Computed values

| Compound | Symmetry | Case | Theory | Remark | Result | lab value |
|---|---|---|---|---|---|---|
| ferroelectric lithium niobate | R3c | P dopant on a Nb site (P<sub>Nb</sub>) | DD-RSH-CAM | - | transition level above valence band (+4/+2) 2.31 eV; transition level below conduction band (+4/+2) 3.90 eV; transition level above valence band (+2/0) 2.70 eV; transition level below conduction band (+2/0) 3.50 eV | - |
| SrPt<sub>4</sub>Au<sub>8</sub> | I4/mmm | - | DFT-r2SCAN | - | volume 18.5 Å³ per atom | - |
| β-ZnP2 | P21/c | - | r2SCAN with spin–orbit coupling | The undoped crystal's own electrons and holes change the coefficient by 10 μV/K or more up to 10¹⁸ per cm³ at 900 K, and the second set's often at heavier doping and lower temperature too. Those values hang on the gap, and on giving electrons and holes the same relaxation time. r2SCAN usually makes a gap too narrow. HSE06 gives these bands a gap of 1.45 eV | undoped conductivity over relaxation time (600 K) 0.00068 ×10¹⁸ per Ω m s; undoped conductivity over relaxation time (900 K) 0.030 ×10¹⁸ per Ω m s | - |
| WC-type ruthenium monoboride | - | N dopant on a B site (N<sub>B</sub>), 25% N doping | rSCAN | - | density of states within about 0.4 eV of the Fermi level 0.387 states/eV per atom | - |
| zircon-type lutetium orthovanadate | - | native O interstitial (O<sub>i</sub>) | r2SCAN with HSE06 band edges | - | emission width at 300 K (hole capture at charge -2) 0.67 eV | - |
| BaAu<sub>3</sub>Sn<sub>4</sub> | P4/mmm | - | DFT-r2SCAN | - | plasma frequency 4.82 eV; rms Fermi velocity 8.20 ×10⁵ m/s; resistivity times mean free path 19.2 ×10⁻¹⁶ Ω m²; lowest plasma frequency 2.45 eV; highest plasma frequency 5.65 eV; resistivity times mean free path along best axis 14.4 ×10⁻¹⁶ Ω m² | - |
| BeH<sub>2</sub> (beryllium hydride) | I-42d | uniaxial strain ε = -1.2% along [100] | GW (G0W0@HSE06) | - | calculated band gap 7.70 eV | - |
| Hf<sub>2</sub>Sn(11-20) surface | P6<sub>3</sub>/mmc | - | DFT-r2SCAN | on (11−20), next to Hf | barrier to splitting adsorbed H2O in r2SCAN 0.30 eV; transition-state energy for splitting H2O in r2SCAN -0.534 eV; energy of H2O's fragments side by side in r2SCAN -2.65 eV | - |
| V<sub>2</sub>MnCoIr<sub>2</sub>Al<sub>2</sub> | P-4m2 | - | DFT-r2SCAN | - | density 10.3 g/cm³ | - |
| NaLaIn2Br6 | R3 | - | WC | doubtful: it includes the strain energy of another functional's geometry | formation energy -1.44 eV per atom | - |
| Pd<sub>14</sub>AuGe | Amm2 | - | DFT-r2SCAN | - | magnetisation 0.16 T; spin polarisation at Fermi level -57 % | - |
| Pb2MgSe3 | Immm | +3% biaxial strain in the (001) plane | GLLB-SC | - | hole mass (harmonic mean over directions) 0.255 m_e | - |
| SrMnF<sub>6</sub> | P-31c | - | r2SCAN+U | - | Curie Weiss temperature -0.94 K | - |
| CsCoTiSe<sub>3</sub> | P2<sub>1</sub>/m | - | r2SCAN+rVV10 | - | net magnetic moment 0.00 μB per atom | - |
| LiBa<sub>2</sub>AlS<sub>4</sub> | P2<sub>1</sub>/m | - | r2SCAN+rVV10 | - | mean Bader basin volume (Li) 3.6 Å³; mean Bader basin volume (Ba) 26.4 Å³; mean Bader basin volume (Al) 5.1 Å³; mean Bader basin volume (S) 33.8 Å³ | - |
| BaGa<sub>2</sub>O<sub>4</sub> (barium gallate) | P6<sub>3</sub> | - | DFT-r2SCAN | - | highest phonon frequency 804 cm-1; mean phonon frequency 332 cm-1; Debye temperature of the mean phonon frequency 637 K; widest phonon gap 82 cm-1; zero point energy 61.7 meV/atom; isochoric specific heat at 298 K 0.400 J/(g K) | - |
| Gd<sub>2</sub>Mn<sub>2</sub>Ni<sub>5</sub>Cu<sub>3</sub>(110) surface | Cmc2<sub>1</sub> | - | DFT-r2SCAN | - | surface energy 1.78 J/m² | - |
| Ta<sub>4</sub>Zn<sub>5</sub> | I4/mmm | - | DFT-r2SCAN | - | formation energy -0.06 eV per atom | - |
| VNi2Al | Fm-3m | - | LAK | - | volume 12.3 Å³ per atom | - |
| L10 MnGa | P4/mmm | - | DFT-r2SCAN | - | mean phonon frequency (Mn) 179 cm-1; mean phonon frequency (Ga) 158 cm-1 | - |
| rock-salt tin telluride | Fm-3m | - | DFT-PBEsol | - | formation energy -0.28 eV per atom | formation enthalpy -61.3 kJ/mol (298 K) |
| Hf<sub>0.375</sub>Zr<sub>0.625</sub>O<sub>2</sub> | P2<sub>1</sub>/c | random mixed crystal | DFT-r2SCAN | - | formation energy -3.76 eV per atom | - |
| BiInO<sub>3</sub> (bismuth indate) | Pna2<sub>1</sub> | - | HSE06, on the structure from r2SCANh, of the electrons alone, at long wavelengths | - | refractive index in HSE06 2.256; birefringence in HSE06 0.094 | - |
| GaP0.6875Sb0.3125/AlAs on GaAs(001) | - | - | HSE06 with spin–orbit coupling | - | hole barrier from the first layer into the second 0.744 eV; calculated first layer's gap 1.456 eV; calculated second layer's gap 1.971 eV | - |